crystal & symmetry & system & theory & remark & result \\
\hline
Sn3Ge2SiN8 & R3m & at 6 GPa & DFT-HSE06 & - & theoretical band gap 2.2 eV \\
ZnCd$_2$MgTe$_4$ & I$\bar{4}$ & (001) face, outermost layer Mg (out of MgCd), subsurface 2 Te, from the bulk band edges & r²SCAN+rVV10 & - & surface electron affinity 4.8 eV \\
tetragonal AgAlSe$_2$ (101)/tetragonal AlInAs$_2$ (100) [zincblende (110)] interface & - & - & r²SCAN+rVV10 with HSE06 band edges & - & valence offset (film less substrate) -0.66 eV; conduction offset (film less substrate) 0.26 eV \\
CsLiHgTe2 & I-4m2 & Mg on Li's site & r²SCAN+rVV10 with HSE06 band edges & - & transition level above valence band (+1/0) 1.49 eV; transition level below conduction band (+1/0) 0.01 eV \\
Cr2GaC & P63/mmc & - & DFT-r2SCAN & - & mean phonon frequency (Cr) 257 cm-1; mean phonon frequency (Ga) 143 cm-1; mean phonon frequency (C) 618 cm-1 \\
In$_3$Te$_2$Se & I4/mmm & - & r²SCAN+rVV10 & - & states at Fermi level with spin-orbit coupling 0.47 per eV per atom \\
Al$_2$AgTa & P4/mmm & - & DFT-r2SCAN & - & permittivity at 633 nm (ε1) -0.81; permittivity at 633 nm (ε2) 18 \\
Ga$_3$NiLa$_2$ & Cm & - & DFT-r2SCAN & - & permittivity at 633 nm (ε1) 4.2; permittivity at 633 nm (ε2) 23 \\
YFeGa & P4/nmm & - & PBEsol+DMFT & - & largest lasting moment of a d shell in the paramagnet 0.505 μB; largest instantaneous moment of a d shell 1.824 μB; mass enhancement of the quasiparticles 1.389 \\
RbSr$_4$B$_3$O$_9$ & Ama2 & mobile holes (h⁺) & r²SCAN+SOC & The holes are so heavy that they may hop rather than move in bands, which the calculation assumes & Seebeck coefficient at 600 K (doping 1e+18 per cm³) 754 μV/K; Seebeck coefficient at 600 K (doping 1e+19 per cm³) 556 μV/K; Seebeck coefficient at 600 K (doping 1e+20 per cm³) 357 μV/K; Seebeck coefficient at 600 K (doping 1e+21 per cm³) 154 μV/K \\
C$_{19}$H$_{10}$AuClF$_4$NPS & P$\bar{1}$ & - & r²SCAN+rVV10 & - & formation energy -0.2 eV per atom \\
Ca2Ni3Ge2 & Pmma & - & DFT-r2SCAN & - & mean energy of a set of vacancies 1.22 eV \\
CaZr2F11 & Ibam & - & DFT-HSE06 & - & sizes of the largest moments within atomic spheres (F) 0.13 μB \\
zinc-blende beryllium telluride & - & - & HSE06+D3 & - & elastic constant C33 112 GPa; elastic constant C44 58.9 GPa; elastic constant C66 58.9 GPa \\
magnesium fluosilicate (MgSiF$_6$) & P312 & - & DFT-r2SCAN & - & magnetic moment 0.0 μB per atom \\
CuNb$_2$P & P2$_1$/m & - & DFT-r2SCAN & - & nearest neighbours (Cu–P) 2.25 Å; nearest neighbours (Nb–P) 2.58 Å \\